Computed values

Formula  Symmetry  Theory  Width of hyperbolic range [eV]  Mean interband ε2 from 800 to 2500 nm
SrLa2InO  P4/mmm  r²SCAN+rVV10  0.00  24
Pt3Sc2Si2  Pbam, #55  DFT (r2SCAN)  0.02  12